Zr5PdSb3 (P63/mcm) / r²SCAN / bulk modulus 125 GPa
intermetallic Sc4RhPd2Ga (#166) / GGA-PBEsol / bulk modulus 119 GPa
intermetallic BaAu2Al2 (#15) / r²SCAN / bulk modulus 66 GPa
cesium magnesium niobium oxide CsMgNbO4 (#216) / r²SCAN / bulk modulus 65 GPa